Computed values

[r²SCAN] MgRhPtSn (I-4m2, no. 119): g(EF) = 0.26 per eV per atom
[r2SCAN+rVV10 shifted to the HSE06 gap] Ba₄In₂Te₂S₅ (P4/mbm, no. 127): n(0) = 2.43, high-frequency relative permittivity = 5.90, refractive index at 589 nm = 2.59, birefringence Δn at long wavelengths = 0.089, birefringence (λ = 589 nm) = 0.102, Abbe number (νd) = 11
[r2SCAN with HSE06 band edges] Al₄SiO₈ (C2/m, no. 12), Si_Al defect, Wyckoff position 4i (0.46, 0, 0.28): number of unpaired electrons in the +1 charge state = 0.00, number of unpaired electrons in the 0 charge state = 1, number of unpaired electrons in the -1 charge state = 0.00
[r²SCAN] GdRuGa3 (Pm-3m): g(EF) = 0.36 per eV per atom
[BEEF-vdW] HfTi₂Pt₄P₄ (I-42m, no. 121): hole eff. mass (directional harmonic avg.) = 0.506 m₀
[WC] MgPbF₆ (Fm-3m, no. 225) (remark: doubtful): hole eff. mass (directional harmonic avg.) = 2.947 m₀
[r²SCAN] Ti2Au3Zn3 (R3m) (remark: metallic, and in good metals electrons carry most of the heat): B/G ratio = 5.35, longitudinal speed of sound = 3.91 km/s, S-wave velocity VS = 1.51 km/s, average speed of sound = 1.71 km/s, Debye temp. = 203 K, theoretical minimum κL = 0.61 W/m-K
[r²SCAN] CaRhIn (Pnma, no. 62): calcium electric field gradient (Vzz) = 1.45 ×10²¹ V/m², Ca quadrupolar asymmetry parameter ηQ = 0.23, abs(CQ) for Ca = 1.43 MHz, max. NQR freq. (Ca) = 0.305 MHz, rhodium electric field gradient (Vzz) = -2.76 ×10²¹ V/m², Rh quadrupolar asymmetry parameter ηQ = 0.96
[r²SCAN] Ti₆Ni₁₆Ge₇ (Fm-3m, no. 225): average Bader charge of Ti = 1.39 e, average Bader charge of Ni = -0.47 e, average Bader charge of Ge = -0.13 e
[r²SCAN] Ag₃TeSe₄ (Pmn2₁, no. 31), (010)-oriented surface, slab thickness = 14.5 Å: work function φ = 5.59 eV
[r²SCAN] Si (100) contacted by IrTe₂: interface energy E_int = 0.52 J/m²
[PBEsol+DMFT] Pd₉NiSb₂ (P4/mmm, no. 123): long-time d-shell moment in the paramagnet (maximum over sites) = 0.859 Bohr magnetons, max. d-shell μ_inst = 1.056 Bohr magnetons